According to r2SCAN+rVV10, Rb2PbO2 in P-1 has a bulk modulus of 24 GPa. At the RPA+ on r2SCAN's orbitals level, Hf migration by the interstitial mechanism in Al2O3 (corundum, charge +2) (remark: this method missed its lab check) shows an E_m along [0 0 1] of 2.85 eV. According to r²SCAN, CaPt4Ga2 in P4_2/mnm has a mean atomic volume of 17.2 Å³/atom. According to r²SCAN, Li4MgPt2In in P-4m2 has a free-carrier plasma energy without interband screening of 5.61 eV, a minimum principal-axis bare plasma energy ħω_p,min of 4.96 eV, a lowest bulk plasmon energy of 7.12 eV, a −ε′/ε″ (633 nm) of 1.6, an opaque-surface solar absorptance α_sol of 25 % and a luminous transmittance of a 10 nm thick film of 43 %. At the LDA level, Hf2TaPtSi4 in Pmm2 shows a density of states within about 0.2 eV of the Fermi energy of 0.552 states/eV per atom. According to HSE06, YRuWO6 in Pna2_1 has a computed bandgap of 1.57 eV. According to PET-OMat-S (machine-learned potential), CeIrAl4Sn2 in P4/mmm (remark: without LO-TO splitting) has an ω_max(Γ) of 342 cm-1. According to r²SCAN, BaAgAuF6 in C2 (remark: signs depend on the cell's orientation) has a SHG coefficient d16 of -7.31 pm/V, a SHG coefficient d22 of 4.54 pm/V, a SHG coefficient d23 of 1.60 pm/V and a SHG coefficient d14 of -0.48 pm/V. At the DD-r2SCANH level, LiMg2AlO4 in I-42m shows a computed lowest direct bandgap of 8.291 eV. At the r²SCAN level, Sr2Au7Ga2 in C2/m shows a Bader partial charge averaged over Sr sites of 1.46 e, a Bader partial charge averaged over Au sites of -0.56 e and a Bader partial charge averaged over Ga sites of 0.51 e. According to r2SCAN+SOC, n-type carriers in melilite-type strontium zinc silicate has a maximum power factor per unit relaxation time (PF/τ) at 300 K of 2.8 ×10¹⁰ W/(m K² s), a maximum power factor per unit relaxation time (PF/τ) at 600 K of 7.7 ×10¹⁰ W/(m K² s) and a maximum power factor per unit relaxation time (PF/τ) at 900 K of 14 ×10¹⁰ W/(m K² s). According to r2SCAN+rVV10, cubic LiCl(100) covered by scheelite CaWO4(001) has a work of separation of 0.718 J/m², a shortest distance across the interface of 2.00 Å and a dipole-induced potential shift at the interface of -0.0489 eV. According to r2SCAN+rVV10 shifted to the HSE06 gap, C28H28N4O2S2 in P-1 has a real part of the refractive index at 589 nm with the electric field 25° off the a axis of 1.58, a n (λ = 589 nm, E at 22° to c) of 2.10 and a refractive index at 589 nm for light polarized at 41° to b of 2.14. According to r2SCAN+rVV10, Rb3AuSe2 in R-3c has a conduction-band effective mass parallel to the ab plane of 0.70 m_e and a m_e*[001] of 0.24 m_e. At the r²SCAN level, BaPd2GaSb in P4/nmm shows a formation energy from the elements of -0.79 eV/atom. At the r2SCAN+U+rVV10 shifted to the HSE06 gap level, KLiFeBr5 in C2/c shows a real part of the refractive index at 589 nm with the electric field 20° off the a axis of 1.97, a n_b(589 nm) of 2.02 and a n (λ = 589 nm, E at 41° to c) of 2.12.